orthorhombic RuMgLa2 (Cmcm); r²SCAN+rVV10; average atomic basin volume of lanthanum from Bader analysis 28.0 Å^3; average atomic basin volume of magnesium from Bader analysis 27.1 Å^3; average atomic basin volume of ruthenium from Bader analysis 33.6 Å^3